Crystal; Symmetry; Method; Result
lanthanum ruthenium boride (LaRu3B2); No. 191; DFT-r2SCAN; "conventional cell volume (Z = 1) 81.42 Å³; volume per atom 13.57 Å³"
AuIrTe4; P2/m; r2SCAN+rVV10; unit cell volume (6 atoms) 159.5 Å³